Calculated properties

monoclinic ZrCu2Te3 (C2/m), Mg atom occupying a Cu lattice site, 4i site at (0.05, 0, 0.15), under the growth conditions most favorable for the defect by r2SCAN+rVV10 with HSE06 band edges => formation energy with Fermi level at valence band top (charge +1) 0.88 eV, formation energy with Fermi level at valence band top (charge 0) 1.12 eV
Sr9Cu2Zn4O14 (C2/m), Tb on Sr's site, site 4i at 0.19 0 0.73, in the growth that favours it most by r2SCAN with HSE06 band edges => formation energy with Fermi level at valence band top (charge +1) -1.29 eV, formation energy with Fermi level at valence band top (charge -1) 5.21 eV
monoclinic C18H18Br2N2 (P21/c), S atom occupying a N lattice site, reservoirs: phases into which the host would decompose by r2SCAN+rVV10 with HSE06 band edges (remark: Its formation energy is below zero at every Fermi level, so either the crystal takes up this defect in bulk, or a competing phase that would limit it isn't listed) => formation energy with Fermi level at valence band top (charge +1) -1.89 eV, formation energy with Fermi level at valence band top (charge 0) -0.51 eV, formation energy with Fermi level at valence band top (charge -1) 3.44 eV
H-LaBO3, F atom occupying an O lattice site, Wyckoff 4f, x = 0.34, y = 0.02, z = 0.67, most favourable chemical potentials for this defect by r2SCAN with HSE06 band edges => formation energy with Fermi level at valence band top (charge +1) -2.59 eV, formation energy with Fermi level at valence band top (charge 0) 2.30 eV, formation energy with Fermi level at valence band top (charge -1) 6.66 eV